First-principles data

Q: What does r²SCAN give for Na2PdF4 [P21/c]?
A: The zz component of the Na electric-field-gradient tensor in its principal axis system is 0.58 ×10²¹ V/m², the Na-site field-gradient asymmetry parameter is 0.44, the modulus of the sodium nuclear quadrupole coupling e²Qq/h is 1.47 MHz and the highest nuclear quadrupole resonance frequency of sodium is 0.759 MHz.

Task: estimate the r²SCAN+U result for LiAc3V2O9 [C2].
Answer: zz component of the Li electric-field-gradient tensor in its principal axis system -0.042 ×10²¹ V/m², Li-site field-gradient asymmetry parameter 0.83, modulus of the lithium nuclear quadrupole coupling e²Qq/h 0.041 MHz, highest nuclear quadrupole resonance frequency of lithium 0.023 MHz, zz component of the V electric-field-gradient tensor in its principal axis system 4.90 ×10²¹ V/m² and V-site field-gradient asymmetry parameter 0.32

Task: estimate the r²SCAN+rVV10 result for GeH2At2 [C2/m].
Answer: zz component of the Ge electric-field-gradient tensor in its principal axis system 0.124 ×10²¹ V/m², Ge-site field-gradient asymmetry parameter 0.02, modulus of the germanium nuclear quadrupole coupling e²Qq/h 0.586 MHz, highest nuclear quadrupole resonance frequency of germanium 0.098 MHz, zz component of the H electric-field-gradient tensor in its principal axis system 3.23 ×10²¹ V/m² and H-site field-gradient asymmetry parameter 0.00

Task: estimate the r²SCAN result for CaPt2O6 [P-31m].
Answer: zz component of the Ca electric-field-gradient tensor in its principal axis system -0.95 ×10²¹ V/m², Ca-site field-gradient asymmetry parameter 0.00, modulus of the calcium nuclear quadrupole coupling e²Qq/h 0.939 MHz, highest nuclear quadrupole resonance frequency of calcium 0.201 MHz, zz component of the O electric-field-gradient tensor in its principal axis system -10.0 ×10²¹ V/m² and O-site field-gradient asymmetry parameter 0.67

Task: estimate the r²SCAN result for Ta6W5Rh [Immm].
Answer: zz component of the Rh electric-field-gradient tensor in its principal axis system 1.49 ×10²¹ V/m² and Rh-site field-gradient asymmetry parameter 0.15

Q: What does r²SCAN give for Cu2GaSe2S [Cc]?
A: The zz component of the Ga electric-field-gradient tensor in its principal axis system is -2.17 ×10²¹ V/m², the Ga-site field-gradient asymmetry parameter is 0.76, the modulus of the gallium nuclear quadrupole coupling e²Qq/h is 8.99 MHz, the highest nuclear quadrupole resonance frequency of gallium is 4.91 MHz, the zz component of the S electric-field-gradient tensor in its principal axis system is -6.23 ×10²¹ V/m² and the S-site field-gradient asymmetry parameter is 0.88.

Task: estimate the r²SCAN result for RhPd2Pt5 [Fmmm].
Answer: zz component of the Rh electric-field-gradient tensor in its principal axis system -1.20 ×10²¹ V/m², zz component of the Pd electric-field-gradient tensor in its principal axis system 1.09 ×10²¹ V/m², modulus of the palladium nuclear quadrupole coupling e²Qq/h 17.3 MHz and highest nuclear quadrupole resonance frequency of palladium 5.00 MHz

Task: estimate the r²SCAN+U result for CuMnPu2O8 [Cmmm].
Answer: zz component of the Cu electric-field-gradient tensor in its principal axis system -7.92 ×10²¹ V/m², Cu-site field-gradient asymmetry parameter 0.98, modulus of the copper nuclear quadrupole coupling e²Qq/h 42.1 MHz, highest nuclear quadrupole resonance frequency of copper 24.2 MHz, zz component of the Mn electric-field-gradient tensor in its principal axis system -3.61 ×10²¹ V/m² and Mn-site field-gradient asymmetry parameter 0.47